cubic SiO2 (silica) [I-43m, No. 217], (111)-oriented surface, a half-occupied layer of O termination above Si2O, from the bulk band edges by HSE06 -> surface ionization energy 10.46 eV [experiment: SiO2 (amorphous): surface ionisation energy = 9.4 eV]
rhombohedral Rh4Fe [R-3m, No. 166] by r2SCAN (remark: doubtful) -> volume 13.5 Å³ per atom
LaTe2 [Pma2] by r²SCAN with spin–orbit coupling (remark: The undoped crystal's own electrons and holes change the coefficient by 10 μV/K or more up to 10²⁰ per cm³ at 300 K, up to 10²⁰ at 600 K and up to 10²⁰ at 900 K, and the second set's often at heavier doping and lower temperature too. Those values hang on the overlap, and on giving electrons and holes the same relaxation time. r2SCAN can close a real gap. HSE06 gives these bands no gap) -> undoped Seebeck coefficient (a, 300 K) 97 μV/K, undoped Seebeck coefficient (a, 600 K) 102 μV/K, undoped Seebeck coefficient (a, 900 K) 100 μV/K, undoped Seebeck coefficient (b, 300 K) 55 μV/K, undoped Seebeck coefficient (b, 600 K) 43 μV/K, undoped Seebeck coefficient (b, 900 K) 39 μV/K
orthorhombic CaCu6Sn6 [Immm, No. 71], 119Sn Mössbauer spectrum by r2SCAN -> mean isomer shift against CaSnO3 or SnO2 2.18 mm/s
tetragonal BeZnSi2P4 [I-4, No. 82], holes in the valence band by r²SCAN with spin–orbit coupling -> Seebeck coefficient at 900 K (doping 1e+18 per cm³) 712 μV/K, Seebeck coefficient at 900 K (doping 1e+19 per cm³) 514 μV/K, Seebeck coefficient at 900 K (doping 1e+20 per cm³) 319 μV/K, Seebeck coefficient at 900 K (doping 1e+21 per cm³) 141 μV/K
LaAl0.25Lu0.75O3/La0.5Bi0.5Ga0.5Y0.5O3 on PbZr0.5Sn0.5O3(001) by a dielectric-dependent hybrid with spin–orbit coupling -> hole barrier from the first layer into the second -0.222 eV, calculated first layer's gap 6.353 eV, calculated second layer's gap 3.918 eV
triclinic C5H10N2NiO8 [P-1, No. 2] by rVV10 -> largest spin moment on one atom 1.635 μB
tetragonal Pt9ZnIn2 [P4/mmm, No. 123] by r2SCAN -> absorption of a small sphere in water (400 to 700 nm) 12 μm²/μm³, absorption of a small sphere in water (700 to 1350 nm) 4.7 μm²/μm³
tetragonal NaBH4 (sodium borohydride) [P42/nmc, No. 137], missing H atom by r²SCAN with HSE06 band edges -> emission width at 300 K (hole capture at charge 0) 0.89 eV
tetragonal Sr2OTe [P4/nmm, No. 129], temp. 300 K by r²SCAN+rVV10 -> median free path (heat carriers) 18 nm, median speed (heat carriers) 1.9 km/s, median lifetime (heat carriers) 8.8 ps
half-Heusler HoNiSb by r²SCAN with spin–orbit coupling (remark: The undoped crystal's own electrons and holes change the coefficient by 10 μV/K or more up to 10¹⁹ per cm³ at 600 K and up to 10²⁰ at 900 K, and the second set's often at heavier doping and lower temperature too. Those values hang on the gap, and on giving electrons and holes the same relaxation time. In the DFT code and without spin-orbit coupling, HSE06 gives these bands a gap of 0.44 eV) -> undoped Seebeck coefficient with scattering by density of states (300 K) 559 μV/K, undoped Seebeck coefficient with scattering by density of states (600 K) 273 μV/K, undoped Seebeck coefficient with scattering by density of states (900 K) 172 μV/K
rhombohedral Y6BiO12 [R-3, No. 148] by r²SCAN shifted to the HSE06 gap -> refractive index at 589 nm (across c) 2.30, refractive index at 589 nm (along c) 1.85